Co3 Ti1 (Pm-3m), constrained to the ZrCo3 lattice / r2SCAN (remark: doubtful) / elastic stiffness constant C12: 85.91 GPa / elastic stiffness constant C44: 100.7 GPa / largest on-site spin moment: 1.414 μB / ν_VRH: 0.285 / polycrystalline P-wave velocity: 4.696 km/s / isotropic aggregate VS: 2.574 km/s